At the HSE06 + SOC level, AgInP2Se6 (P-31c) shows a thermoelectric power of the undoped crystal at 900 K of -643 uV/K.
According to r²SCAN+rVV10, Ba2RhPtBi4 (Amm2, no. 38) has an electric field gradient V_zz at Rh of 0.61 ×10²¹ V/m².
At the r2SCAN level, Ba3Pd7In2 (R-3m, no. 166) shows a modulus of rigidity (G) of 27.6 GPa, a Young's modulus of elasticity of 74.0 GPa, a Poisson coefficient of 0.34, a density of 8.75 g/cm3, a hydrostatic bulk modulus of 76.5 GPa and a universal anisotropy of 0.48.
According to r2SCAN, V4MoSb4 (I4/m, no. 87) has a bulk resistivity times mean free path along the axis where the product is largest of 41.8 ×10⁻¹⁶ Ω m².
At the r²SCAN+U level, Ca2ScCrO6 (P2_1/c, no. 14) shows a Sc quadrupolar coupling magnitude of 14.7 MHz, a frequency of the uppermost Sc NQR line of 3.13 MHz, an electric field gradient V_zz at Cr of 7.01 ×10²¹ V/m², an electric field gradient asymmetry η at the chromium nucleus of 0.31, a Cr quadrupolar coupling magnitude of 25.4 MHz and a frequency of the uppermost Cr NQR line of 12.9 MHz.
At the r²SCAN+rVV10 level, Au3TiTe4 (P-43m, no. 215) shows an Au 5d PDOS per atom integrated over occupied states of 9.7, an Au 5d-band center vs. E_F (occupied states) of -4.42 eV, a Ti 3d PDOS per atom integrated over occupied states of 2.9, a Ti 3d-band center vs. E_F (occupied states) of -1.62 eV, a Te 5s PDOS per atom integrated over occupied states of 1.9 and a Te 5s-band center vs. E_F (occupied states) of -11.32 eV.
At the HSE06 level, BiAl2S4 (P4/nnc, no. 126) shows a minimum vertical separation between the two lowest conduction bands near the CBM (HSE06, up to 5 eV) of 0.00 eV.
At the r²SCAN+U level, Fe11Ga13O32 (P-1, no. 2) shows an E_form of -1.91 eV/atom.
According to HSE06, a random alloy of Ni0.938Sn0.062O (Fm-3m) has a computed electronic band gap of 1.29 eV.
At the r²SCAN+rVV10 level, CsBiSeS (R3m, no. 160) shows an electron band mass of 0.25 m_0.
At the r²SCAN+D3(BJ) level, Nb2WS2Se4 (P3m1, no. 156) shows a unit cell dimension a of 3.350 Å, a unit-cell parameter c of 19.62 Å, a density of 6.528 g/cm3 and a nearest-neighbor distance averaged over all atoms of 2.533 Å.
According to HSE06, the (102) surface of LaCuOSe (P4/nmm) (ending in CuO over Se, from the bulk band edges) has a surface EA of 1.73 eV.